{"compound": "Y2Ir2Zn3", "space_group": "C2/m, monoclinic", "method": "r²SCAN", "volume-normalised absorption cross-section of a small spherical particle in water over 400–700 nm [μm²/μm³]": 20, "volume-normalised absorption cross-section of a small spherical particle in water over 700–1350 nm [μm²/μm³]": 5.2}
{"compound": "YMgRu", "space_group": "P21/c, monoclinic", "method": "r²SCAN", "volume-normalised absorption cross-section of a small spherical particle in water over 400–700 nm [μm²/μm³]": 15, "volume-normalised absorption cross-section of a small spherical particle in water over 700–1350 nm [μm²/μm³]": 4.5}
{"compound": "Ho5In3", "space_group": "I4/mcm", "method": "r²SCAN", "volume-normalised absorption cross-section of a small spherical particle in water over 400–700 nm [μm²/μm³]": 22, "volume-normalised absorption cross-section of a small spherical particle in water over 700–1350 nm [μm²/μm³]": 5.9}
{"compound": "Hf6AlSn", "space_group": "P4/mmm, tetragonal", "method": "r²SCAN", "volume-normalised absorption cross-section of a small spherical particle in water over 400–700 nm [μm²/μm³]": 15, "volume-normalised absorption cross-section of a small spherical particle in water over 700–1350 nm [μm²/μm³]": 4.0}
{"compound": "AuSn3Se2", "space_group": "I4/mmm", "method": "r2SCAN+rVV10", "volume-normalised absorption cross-section of a small spherical particle in water over 400–700 nm [μm²/μm³]": 12, "volume-normalised absorption cross-section of a small spherical particle in water over 700–1350 nm [μm²/μm³]": 4.4}
{"compound": "Y8P4S3", "space_group": "C2/m", "method": "r²SCAN", "volume-normalised absorption cross-section of a small spherical particle in water over 400–700 nm [μm²/μm³]": 19, "volume-normalised absorption cross-section of a small spherical particle in water over 700–1350 nm [μm²/μm³]": 15}
{"compound": "MnCo2CuN", "space_group": "P4/mmm", "method": "r²SCAN", "volume-normalised absorption cross-section of a small spherical particle in water over 400–700 nm [μm²/μm³]": 16, "volume-normalised absorption cross-section of a small spherical particle in water over 700–1350 nm [μm²/μm³]": 5.9}
{"compound": "Ag4Au3Sn2", "space_group": "C2/m, monoclinic", "method": "r²SCAN", "volume-normalised absorption cross-section of a small spherical particle in water over 400–700 nm [μm²/μm³]": 17, "volume-normalised absorption cross-section of a small spherical particle in water over 700–1350 nm [μm²/μm³]": 2.5}
{"compound": "BaMg2Ga2", "space_group": "I4/mmm, tetragonal", "method": "r²SCAN", "volume-normalised absorption cross-section of a small spherical particle in water over 400–700 nm [μm²/μm³]": 21, "volume-normalised absorption cross-section of a small spherical particle in water over 700–1350 nm [μm²/μm³]": 6.5}
{"compound": "Cr3Ga", "space_group": "Fm-3m, cubic", "method": "r²SCAN", "volume-normalised absorption cross-section of a small spherical particle in water over 400–700 nm [μm²/μm³]": 9.7, "volume-normalised absorption cross-section of a small spherical particle in water over 700–1350 nm [μm²/μm³]": 4.5}
{"compound": "CePdSn", "space_group": "Pnma, orthorhombic", "method": "r²SCAN", "volume-normalised absorption cross-section of a small spherical particle in water over 400–700 nm [μm²/μm³]": 18, "volume-normalised absorption cross-section of a small spherical particle in water over 700–1350 nm [μm²/μm³]": 6.1}
{"compound": "Sc8RuAg2", "space_group": "C2/m, monoclinic", "method": "r²SCAN", "volume-normalised absorption cross-section of a small spherical particle in water over 400–700 nm [μm²/μm³]": 17, "volume-normalised absorption cross-section of a small spherical particle in water over 700–1350 nm [μm²/μm³]": 5.6}
{"compound": "TaFeRhGa", "space_group": "F-43m, cubic", "method": "r²SCAN", "volume-normalised absorption cross-section of a small spherical particle in water over 400–700 nm [μm²/μm³]": 8.4, "volume-normalised absorption cross-section of a small spherical particle in water over 700–1350 nm [μm²/μm³]": 4.4}
{"compound": "Sc3Zr", "space_group": "P63/mmc", "method": "r²SCAN", "volume-normalised absorption cross-section of a small spherical particle in water over 400–700 nm [μm²/μm³]": 15, "volume-normalised absorption cross-section of a small spherical particle in water over 700–1350 nm [μm²/μm³]": 5.2}
{"compound": "Sc2MgAu6", "space_group": "C2/m", "method": "r²SCAN", "volume-normalised absorption cross-section of a small spherical particle in water over 400–700 nm [μm²/μm³]": 17, "volume-normalised absorption cross-section of a small spherical particle in water over 700–1350 nm [μm²/μm³]": 7.9}
{"compound": "Mg6Ni7Al16", "space_group": "Fm-3m, cubic", "method": "r²SCAN", "volume-normalised absorption cross-section of a small spherical particle in water over 400–700 nm [μm²/μm³]": 13, "volume-normalised absorption cross-section of a small spherical particle in water over 700–1350 nm [μm²/μm³]": 3.2}
{"compound": "YPt6Ga4", "space_group": "P-6m2, hexagonal", "method": "r²SCAN", "volume-normalised absorption cross-section of a small spherical particle in water over 400–700 nm [μm²/μm³]": 15, "volume-normalised absorption cross-section of a small spherical particle in water over 700–1350 nm [μm²/μm³]": 5.5}
{"compound": "BaNi5Ge2", "space_group": "Immm, orthorhombic", "method": "r²SCAN", "volume-normalised absorption cross-section of a small spherical particle in water over 400–700 nm [μm²/μm³]": 22, "volume-normalised absorption cross-section of a small spherical particle in water over 700–1350 nm [μm²/μm³]": 5.0}
{"compound": "Sr3Mg4Ge4", "space_group": "Immm", "method": "r²SCAN", "volume-normalised absorption cross-section of a small spherical particle in water over 400–700 nm [μm²/μm³]": 7.3, "volume-normalised absorption cross-section of a small spherical particle in water over 700–1350 nm [μm²/μm³]": 1.2}
{"compound": "La2GaBi", "space_group": "Cmcm, orthorhombic", "method": "r2SCAN+rVV10", "volume-normalised absorption cross-section of a small spherical particle in water over 400–700 nm [μm²/μm³]": 14, "volume-normalised absorption cross-section of a small spherical particle in water over 700–1350 nm [μm²/μm³]": 5.1}
{"compound": "Ca2Ni2Ag", "space_group": "Immm, orthorhombic", "method": "r²SCAN", "volume-normalised absorption cross-section of a small spherical particle in water over 400–700 nm [μm²/μm³]": 17, "volume-normalised absorption cross-section of a small spherical particle in water over 700–1350 nm [μm²/μm³]": 6.6}
{"compound": "Y2RuIrAl", "space_group": "Imm2, orthorhombic", "method": "r²SCAN", "volume-normalised absorption cross-section of a small spherical particle in water over 400–700 nm [μm²/μm³]": 14, "volume-normalised absorption cross-section of a small spherical particle in water over 700–1350 nm [μm²/μm³]": 5.5}
{"compound": "HfZrCS", "space_group": "P63mc, hexagonal", "method": "r²SCAN", "volume-normalised absorption cross-section of a small spherical particle in water over 400–700 nm [μm²/μm³]": 22, "volume-normalised absorption cross-section of a small spherical particle in water over 700–1350 nm [μm²/μm³]": 5.5}
{"compound": "Hf3C2", "space_group": "R-3m, rhombohedral", "method": "r²SCAN", "volume-normalised absorption cross-section of a small spherical particle in water over 400–700 nm [μm²/μm³]": 14, "volume-normalised absorption cross-section of a small spherical particle in water over 700–1350 nm [μm²/μm³]": 7.9}